1. Ga2SnTe (I-42d): r²SCAN conventional cell volume (16 atoms) 479.2 Å³
2. AgMgZnGaS4 (I-4): SevenNet-0 (machine-learned potential) conventional cell volume 350.4 Å³, number of atoms in the cell 16